Calculated properties

YSc$_2$Ni [Cmcm] was studied in DFT-r2SCAN, where its magnetisation equals 0.14 T and its spin polarisation at Fermi level equals 19 %.
CrFe$_8$ [I4/mmm] was studied in DFT-r2SCAN, where its magnetisation equals 1.95 T and its spin polarisation at Fermi level equals -11 %.
Within r²SCAN+rVV10, K2NpCl6 [C2/m] is found to have a magnetisation of 0.13 T.
Rb3GdF6 [C2] was studied in DFT-r2SCAN, where its magnetisation equals 0.38 T.
Na$_2$CrPuSe$_4$ [P2/m] was studied in DFT-r2SCAN, where its magnetisation equals 0.49 T and its spin polarisation at Fermi level equals 100 %.
Within DFT-r2SCAN, U$_2$Pu$_3$NbN$_6$ [C2/m] is found to have a magnetisation of 0.89 T and a spin polarisation at Fermi level of -74 %.
Within DFT-r2SCAN, Y$_{10}$PtIn$_3$ [P6$_3$/mmc] is found to have a magnetisation of 0.065 T and a spin polarisation at Fermi level of 1 %.
YFe10Si2 [Immm] was studied in DFT-r2SCAN, where its magnetisation equals 1.68 T and its spin polarisation at Fermi level equals -32 %. In the lab, YFe10Si2 (ThMn12 type, I4/mmm) shows a saturation moment per atom of 1.004 μB (293 K).
Within DFT-r2SCAN, Y$_{10}$Ga$_3$Bi$_3$ [P$\bar{6}$2m] is found to have a magnetisation of 0.023 T and a spin polarisation at Fermi level of -8 %.
Ta$_2$MnFe$_3$ [R$\bar{3}$m] was studied in DFT-r2SCAN, where its magnetisation equals 1.09 T and its spin polarisation at Fermi level equals 15 %.
Cs3Li2PuCl9 [P-3m1] was studied in r²SCAN+U, where its magnetisation equals 0.10 T.
Within DFT-r2SCAN, Ni2Rh3Pt3 [Pmmm] is found to have a magnetisation of 0.44 T and a spin polarisation at Fermi level of -34 %.
Within DFT-r2SCAN, L12 Ti$_3$Hg is found to have a magnetisation of 0.67 T and a spin polarisation at Fermi level of 67 %.
Co$_2$Pd$_2$O$_7$ [Fd$\bar{3}$m] was studied in r²SCAN+U, where its magnetisation equals 0.42 T and its spin polarisation at Fermi level equals 100 %.
Within r²SCAN+U, RbAgCeBr$_5$ [C2/c] is found to have a magnetisation of 0.038 T.
Pu3I7Br [P3m1] was studied in r²SCAN+rVV10, where its magnetisation equals 0.00 T and its spin polarisation at Fermi level equals -4 %.
NbFeNi$_{14}$ [P4/mmm] was studied in DFT-r2SCAN, where its magnetisation equals 0.71 T and its spin polarisation at Fermi level equals -71 %.
NaCu$_4$F$_8$ [C2/m] was studied in r²SCAN+U, where its magnetisation equals 0.19 T and its spin polarisation at Fermi level equals -100 %.
Within DFT-r2SCAN, Ta$_4$FeC$_2$ [Cmcm] is found to have a magnetisation of 0.18 T and a spin polarisation at Fermi level of 6 %.
Within r²SCAN+rVV10, PuBr$_2$F$_4$ [P$\bar{1}$] is found to have a magnetisation of 0.32 T and a spin polarisation at Fermi level of 81 %.
Within DFT-r2SCAN, Mg2NbNi9 [P4/mmm] is found to have a magnetisation of 0.18 T and a spin polarisation at Fermi level of -62 %.
FeNi$_6$Al$_3$ [P2$_1$/m] was studied in DFT-r2SCAN, where its magnetisation equals 0.47 T and its spin polarisation at Fermi level equals -27 %.
C$_{14}$H$_{34}$B$_{18}$CoOS$_4$ [P1] was studied in r²SCAN+rVV10, where its magnetisation equals 0.017 T.
Within DFT-r2SCAN, Sc8Zn [I4/mmm] is found to have a magnetisation of 0.16 T and a spin polarisation at Fermi level of 26 %.